perovskite calcium ferrate(IV) (space group Pnma) by hybrid DFT (HSE06) → calculated Eg 0.3 eV
CsBaAs2P5 (space group P21/m) by r2SCAN+rVV10 → density 3.38 g/cm3, energy relative to the most stable decomposition products 26 meV per atom, energy of cohesion 3.54 eV per atom
sodium chlorate (space group P2₁3) by DFT (r2SCAN) → density 2.53 g/cm3, energy relative to the most stable decomposition products 121 meV per atom, energy of cohesion 2.91 eV per atom; vs experimental value: density 2.5 g/cm³ (given as specific gravity)
TiSbTe₂ (space group P3̄m1) by r2SCAN+D4 → density 6.02 g/cm3, energy relative to the most stable decomposition products 30 meV per atom, N(EF) 0.41 per eV per atom
TiSTe (space group P3m1), two-dimensional structure, 1 monolayer by PBE+D3(BJ) → cleaving energy 0.5 J/m2
TlNi(CN)₃ (space group C2), without spin polarization by DFT (r2SCAN) → density 3.81 g/cm3, energy of cohesion 5.25 eV per atom
PbCdF₄ (space group I4₁/amd) by DFT (r2SCAN) → density 7.29 g/cm3, energy relative to the most stable decomposition products 19 meV per atom, energy of cohesion 3.74 eV per atom
Tc₆CoGe (space group P6̄m2) by PBEsol with the coupling to phonons → electronic specific heat coefficient γ 27.54 mJ/(mol K²)
Sr₃Au₂O₄Cl₂ (space group I4/mmm) by optB86b-vdW → density 6.70 g/cm3, energy relative to the most stable decomposition products 120 meV per atom, N(EF) 0.10 per eV per atom
TlLuHgSe3 (space group Cmcm) by r2SCAN+rVV10 → density 8.40 g/cm3, energy relative to the most stable decomposition products 55 meV per atom, energy of cohesion 3.69 eV per atom
sodium tin bromide (space group P6₃) by r2SCAN+rVV10 → maximum electromechanical coupling coefficient k_t² 47.6 %, maximum longitudinal piezoelectric coefficient d33 79.2 pC/N, largest e33 over all crystal orientations 1.90 C m⁻², maximum e31,f 0.94 C m⁻², piezoelectric voltage coefficient g33 along the direction of its maximum 176.3 mV m/N, maximum piezoelectric energy-harvesting FOM (e31,f)²/(ε_0ε_r) 3.1 GPa
Y₂ZrPt₂ (space group P4/mbm) by DFT (r2SCAN) → net magnetic moment μ 0.0 μ_B/atom
SrCuSF (space group Cmme) by DFT (PBE) → E_form -2.1 eV per atom
Si₂As₂O (space group Cmc2₁) by revTPSS → directional harmonic mean hole mass ⟨1/mh*⟩⁻¹ 0.607 m_0
copper indium telluride (space group I4̄2d), under an applied pressure of 6 GPa by DFT (PBEsol) → calculated min. direct gap 0.366 eV; vs experimental value: CuInTe2 (chalcopyrite, I-42d) at ambient pressure: band gap 0.95 eV (298 K)
SiTiN₂ (space group R3̄m) by SCAN → calculated Eg 0.0 eV